At the DFT-PBE level, AlBi2ScO6 (No. 146) shows a unit-cell volume (hexagonal axes, Z = 3) of 407.4 Å³.